Within HSE, CaSc3N (Pm-3m) is found to have a theoretical energy gap of 0.00 eV.
Au4GeBi (F-43m) was studied in r²SCAN, where its volume-specific absorption cross-section σ_abs/V of a small sphere in H₂O (400–700 nm) equals 12 μm²/μm³ and its volume-specific absorption cross-section σ_abs/V of a small sphere in H₂O (700–1350 nm) equals 4.2 μm²/μm³.